Simulation summary

| compound | symmetry | theory | result |
|---|---|---|---|
| SrMgAg$_{4}$Al$_{2}$ | No. 166 | r2SCAN | resistivity–mean free path product along the worst axis 19.6 ×10⁻¹⁶ Ω m² |
| La$_{2}$Co$_{2}$SnGeC | No. 8 | r2SCAN | resistivity–mean free path product along the worst axis 21.7 ×10⁻¹⁶ Ω m² |
| Mg2CuAl3 | P63/mmc | r2SCAN | resistivity–mean free path product along the worst axis 19.9 ×10⁻¹⁶ Ω m² |
| Ta$_{6}$S | No. 2 | r2SCAN | resistivity–mean free path product along the worst axis 42.1 ×10⁻¹⁶ Ω m² |
| La$_{4}$CoAu$_{2}$ | No. 12 | r2SCAN | resistivity–mean free path product along the worst axis 29.3 ×10⁻¹⁶ Ω m² |
| Dy2Fe12P7 | Pm | r2SCAN | resistivity–mean free path product along the worst axis 47.7 ×10⁻¹⁶ Ω m²; transport spin polarization 17 % |
| Zr5Ru6Zn | Immm | r2SCAN | resistivity–mean free path product along the worst axis 18.5 ×10⁻¹⁶ Ω m² |
| ZrNiGe | No. 62 | r2SCAN | resistivity–mean free path product along the worst axis 145 ×10⁻¹⁶ Ω m² |